## HgRuBr6 (space group C2/m)
r2SCAN+rVV10 results
m*_e (∥ layers): 5.2 m₀
electron density-of-states effective mass: 8.1 m₀
N_c at 300 K: 5.8e+20 cm⁻³
splitting between the lowest CB and the next like-spin CB: 0.00 eV
effective mass of a hole (m*_h): 1.2 m₀
in-plane effective mass of holes: 1.1 m₀

## Tm(OH)2Cl (space group Pnma)
r2SCAN+rVV10 results
m*_e (∥ layers): 1.0 m₀
electron density-of-states effective mass: 1.0 m₀
N_c at 300 K: 2.5e+19 cm⁻³
splitting between the lowest and second-lowest conduction bands: 0.28 eV
effective mass of a hole (m*_h): 1.6 m₀
in-plane effective mass of holes: 1.3 m₀

## SnTeS4 (space group C2/m)
r2SCAN+rVV10 results
m*_e (∥ layers): 0.40 m₀
electron density-of-states effective mass: 0.91 m₀
N_c at 300 K: 2.2e+19 cm⁻³
splitting between the lowest and second-lowest conduction bands: 0.97 eV
effective mass of a hole (m*_h): 0.69 m₀
in-plane effective mass of holes: 0.57 m₀

## Hf3Sn2S8 (space group C2/m)
r2SCAN meta-GGA results
m*_e (∥ layers): 0.57 m₀
electron density-of-states effective mass: 0.70 m₀
N_c at 300 K: 1.5e+19 cm⁻³
splitting between the lowest and second-lowest conduction bands: 0.55 eV
effective mass of a hole (m*_h): 0.55 m₀
in-plane effective mass of holes: 0.58 m₀

## Bi2IrS4Br (space group C2/m)
r2SCAN+rVV10 results
m*_e (∥ layers): 0.45 m₀
electron density-of-states effective mass: 0.47 m₀
N_c at 300 K: 8.1e+18 cm⁻³
splitting between the lowest and second-lowest conduction bands: 0.51 eV
effective mass of a hole (m*_h): 0.51 m₀
in-plane effective mass of holes: 0.39 m₀

## Bi4(P2S6)3 (space group P21/c)
r2SCAN+rVV10 results
m*_e (∥ layers): 0.54 m₀
electron density-of-states effective mass: 1.0 m₀
N_c at 300 K: 2.5e+19 cm⁻³
splitting between the lowest and second-lowest conduction bands: 0.00 eV
effective mass of a hole (m*_h): 1.4 m₀
in-plane effective mass of holes: 1.4 m₀